{"compound": "monoclinic Mg2Ni2Ga3", "space_group": "C2/m", "method": "r²SCAN", "unscreened plasma energy of the conduction electrons [eV]": 5.39, "lowest principal unscreened plasma frequency [eV]": 4.18, "lowest bulk plasmon energy [eV]": 14.78, "−ε1/ε2 at 633 nm": 0.06, "solar absorptance at zero transmittance [%]": 39, "fraction of daylight transmitted by a 10-nm-thick film [%]": 24}